Simulation summary

compound & space group & theory & energy at which direct absorption first reaches 1 per micrometre [eV] & calculated absorption onset energy minus bandgap [eV] & energy at which direct absorption first reaches 10 per micrometre [eV] & direct contribution to the absorption coefficient at 589 nm [per μm] & theoretical maximum power conversion efficiency of a 0.5 μm thick solar cell from direct absorption [%] \\
\hline
C$_{24}$H$_{28}$B$_2$N$_{16}$O$_2$Sr & P-1 & r2SCAN+rVV10 shifted to the HSE06 gap & 5.54 & 0.04 & 5.68 & 0.00 & 0.0 \\
TaAsO4 & C2/m & r2SCAN+rVV10 shifted to the HSE06 gap & 4.76 & 0.05 & 4.92 & 0.00 & 0.0 \\
Cl$_6$SrZn$_2$ & C2/c & r2SCAN+rVV10 shifted to the HSE06 gap & 5.73 & 0.12 & 6.48 & 0.00 & 0.0 \\
orthorhombic O$_3$PbZr & - & r2SCAN shifted to the HSE06 gap & 3.91 & 0.06 & 4.67 & 0.00 & 0.1 \\
CdO$_6$Sr$_2$Te & P2$_1$/c & r2SCAN shifted to the HSE06 gap & 4.14 & 0.61 & 4.51 & 0.00 & 0.1 \\
Rb5H4Cl & Immm & r2SCAN+rVV10 shifted to the HSE06 gap & 4.24 & 0.05 & 4.47 & 0.00 & 0.0 \\
C12H19N3O5 & C2 & r2SCAN+rVV10 shifted to the HSE06 gap & 4.86 & 0.03 & 4.86 & 0.00 & 0.0 \\
C$_4$H$_6$Ag$_2$F$_6$O$_7$S$_2$ & P-1 & r2SCAN+rVV10 shifted to the HSE06 gap & 5.61 & 0.84 & 7.34 & 0.00 & 0.0 \\